Computed values

| Formula | Symmetry | Case | Method | Remark | Result |
|---|---|---|---|---|---|
| Ba3Cu4Sb4 | C2/m | at 8 GPa | BEEF-vdW | - | calculated energy band gap 0.00 eV |
| KCdCrBr$_6$ | P312, #149 | - | DFT-PBEsol | doubtful | electron effective mass 4.65 m_0 |